Calculations on BiLu [P-6m2] (temperature: 600, bands: hse06, doping: 20) with Boltzmann transport at a constant relaxation time (r²SCAN's bands fitted to HSE06's, without spin-orbit coupling) yield a p-type Seebeck coefficient S (CRTA, p = 10²⁰ cm⁻³, T = 600 K) of 43 uV/K, a hole m*_cond at p = 10²⁰ cm⁻³ and 600 K of 0.07 m_0 and a Fermi surface complexity factor at 600 K for a hole concentration of 10²⁰ cm⁻³ of 6.0.